{"formula": "monoclinic Mg5NiO6", "sg": "C2/m, monoclinic", "case": "at 600 K", "xc": "r2SCAN+U", "heat-carrier mean free path (median) [nm]": 35, "κ-weighted median phonon speed [km/s]": 5.4, "median lifetime of heat-carrying phonons [ps]": 5.2}
{"formula": "cubic AuZn(110) on a monoclinic Ga2O3(100) substrate", "xc": "r2SCAN+rVV10", "shortest interatomic distance across the interface [Å]": 2.20, "interface dipole [eV]": 0.54}
{"formula": "MgTiAg4", "sg": "Cmmm", "case": "+1.5% uniaxial strain along [100], other dimensions held", "xc": "hybrid DFT (HSE06)", "theoretical E_g [eV]": 0.00}
{"formula": "monoclinic C9H9Br2CuN2", "sg": "C2/m, monoclinic", "xc": "r2SCAN + spin-orbit coupling", "remark": "The undoped crystal's own electrons and holes change the coefficient by 10 μV/K or more up to 10¹⁹ per cm³ at 300 K, up to 10²¹ at 600 K and up to 10²¹ at 900 K, and the second set's often at heavier doping and lower temperature too. Those values, of which some even have their sign reversed, hang on the gap, and on giving electrons and holes the same relaxation time. r2SCAN usually makes a gap too narrow. HSE06 gives these bands a gap of 1.19 eV; The holes are so heavy that they may hop rather than move in bands, which the calculation assumes", "intrinsic Seebeck coefficient at room temperature [μV K⁻¹]": -321, "intrinsic Seebeck coefficient at 600 K [μV K⁻¹]": -159, "intrinsic Seebeck coefficient at 900 K [μV K⁻¹]": -112}